DFT results

crystal; space group; functional; remark; result
orthorhombic CrTaV; Imma, no. 74; r2SCAN meta-GGA; -; "stiffness coefficient c11 392 GPa; stiffness coefficient c12 160 GPa; stiffness coefficient c13 169 GPa; stiffness coefficient c22 352 GPa; stiffness coefficient c23 178 GPa; stiffness coefficient c33 361 GPa"
orthorhombic GeIrMg; Pnma, no. 62; r2SCAN meta-GGA; -; "stiffness coefficient c11 208 GPa; stiffness coefficient c12 66.7 GPa; stiffness coefficient c13 105 GPa; stiffness coefficient c22 243 GPa; stiffness coefficient c23 137 GPa; stiffness coefficient c33 255 GPa"
orthorhombic Ge3IrV12; Pmmm, no. 47; r2SCAN meta-GGA; -; "stiffness coefficient c44 78.9 GPa; stiffness coefficient c55 91.3 GPa; stiffness coefficient c66 81.0 GPa"
CoAlF6; P-1; r²SCAN+U; -; "stiffness coefficient c44 74.4 GPa; stiffness coefficient c55 70.7 GPa; stiffness coefficient c66 56.9 GPa; stiffness coefficient c14 -35.0 GPa; stiffness coefficient c15 2.8 GPa; stiffness coefficient c16 6.5 GPa"
hexagonal B2Co7U3; P6_3/mmc, no. 194; r2SCAN meta-GGA; -; "stiffness coefficient c11 344 GPa; stiffness coefficient c12 107 GPa; stiffness coefficient c13 123 GPa; stiffness coefficient c33 332 GPa; stiffness coefficient c44 75.6 GPa"
cubic FeNb3; Pm-3n, no. 223; r2SCAN meta-GGA; -; "stiffness coefficient c11 331 GPa; stiffness coefficient c12 93.2 GPa; stiffness coefficient c44 54.1 GPa"
orthorhombic Pd4SiY; Cmmm, no. 65; r2SCAN meta-GGA; -; "stiffness coefficient c44 16.2 GPa; stiffness coefficient c55 70.6 GPa; stiffness coefficient c66 41.2 GPa"
ilmenite AgSbO3; R-3; r2SCAN meta-GGA; elastically unstable; stiffness coefficient c15 -1.0 GPa
tetragonal O6SeY2; I4_1/acd, no. 142; r2SCAN meta-GGA; -; "stiffness coefficient c11 209 GPa; stiffness coefficient c12 78.2 GPa; stiffness coefficient c13 81.4 GPa; stiffness coefficient c33 241 GPa; stiffness coefficient c44 47.2 GPa; stiffness coefficient c66 64.8 GPa"
monoclinic ordered Cu2Hg0.6Zn0.4SnS4; C2, no. 5; r2SCAN meta-GGA; -; stiffness coefficient c46 -1.9 GPa
monoclinic Ca2GaMg3Pt2; Cm, no. 8; r2SCAN meta-GGA; -; "stiffness coefficient c44 42.3 GPa; stiffness coefficient c55 24.5 GPa; stiffness coefficient c66 30.8 GPa; stiffness coefficient c15 -2.4 GPa; stiffness coefficient c25 3.0 GPa; stiffness coefficient c35 -3.5 GPa"
trigonal AgCuF6Mg; P-31c, no. 163; r2SCAN meta-GGA; -; "stiffness coefficient c11 120 GPa; stiffness coefficient c12 70.7 GPa; stiffness coefficient c13 50.0 GPa; stiffness coefficient c33 65.7 GPa; stiffness coefficient c44 18.0 GPa; stiffness coefficient c15 4.5 GPa"